DFT results

| Crystal | Symmetry | Theory | Result |
|---|---|---|---|
| Ca2BeAsP | Cmc21 | r²SCAN+rVV10 | unit-cell volume (20 atoms) 435.2 Å³ |
| rhombohedral Ge3SnSi2N8 | R-3m, No. 166 | r2SCAN | unit-cell volume (hexagonal axes) 414.5 Å³; number of formula units Z 3 |
| monoclinic AsTeF | P21, No. 4 | r²SCAN+rVV10 | unit-cell volume 443.9 Å³; number of atoms in the cell 18 |
| La2Ir2O7 | Fd-3m | r2SCAN | unit-cell volume (Z = 8) 1154 Å³ |
| tetragonal gold gallium telluride (AuGaTe2) | I-42d, No. 122 | r²SCAN0 | unit-cell volume (Z = 4) 471.1 Å³ |
| CdSnP2 chalcopyrite | - | PBEsol | unit-cell volume (Z = 4) 401.7 Å³ |
| orthorhombic copper mercury tin telluride (Cu2HgSnTe4) | Aem2, No. 39 | PBEsol | unit-cell volume (Z = 4) 944.2 Å³; volume per atom 29.51 Å³ |
| trigonal Ag-Cu-Sn compound Ag2CuSn | P3m1, No. 156 | PBE | unit-cell volume 74.63 Å³; number of formula units Z 1 |